Computed values

Ti<sub>2</sub>MoIr (Fm-3m) by r2SCAN meta-GGA => compression modulus 221 GPa
rock-salt SrSe (Fm-3m), on the r2SCAN+rVV10 structure by RPA => compression modulus 48 GPa; vs measured: bulk modulus 43 GPa (rock-salt)